lithium niobium hydride (Li$_{2}$NbH$_{7}$) (P2$_{1}$/m) by DFT (r2SCAN) -> conventional cell volume 163.6 Å³, number of formula units Z 2
potassium niobium sulfide (KNbS$_{3}$) (Amm2) by DFT (PBEsol) -> unit cell volume (10 atoms) 228.6 Å³, volume per atom 22.86 Å³
RuCuAl$_{4}$ intermetallic (P3m1) by DFT (r2SCAN) -> unit cell volume (6 atoms) 87.72 Å³, volume per atom 14.62 Å³
uranium iridium antimonide (UIrSb) (F-43m) by DFT-LDA -> cell volume V (12 atoms) 271.1 Å³
hafnium tin oxide (HfSnO$_{4}$) (I-4m2) by DFT (PBEsol) -> conventional cell volume (12 atoms) 166.5 Å³
MnV2O4 (Fd-3m) by PBE+D3 (remark: D3 may have made this false) -> unit cell volume 591.9 Å³, number of atoms in the cell 56
barium zirconium lead oxide (BaZrPb$_{2}$O$_{6}$) (P4mm) by MACE-MPA-0 (machine-learned potential) -> volume of the conventional unit cell (10 atoms) 159.2 Å³, volume per atom 15.92 Å³
TaRePtZn intermetallic (F-43m) by DFT (r2SCAN) -> unit cell volume (16 atoms) 244.8 Å³, volume per atom 15.30 Å³
BaPdSbO6 (P312, no. 149) by DFT (r2SCAN) -> volume of the conventional unit cell (Z = 1) 139.6 Å³
Zr$_{2}$Cr$_{3}$Ni intermetallic (Cmcm) by DFT (r2SCAN) -> volume of the unit cell (24 atoms) 382.8 Å³, volume per atom 15.95 Å³
titanium platinum silicide (TiPtSi) (F-43m) by r²SCAN+rVV10 -> cell volume V (Z = 4) 200.6 Å³
MgZrCo$_{2}$ intermetallic (Fm-3m) by PET-OMat-S (machine-learned potential) -> unit cell volume (16 atoms) 234.3 Å³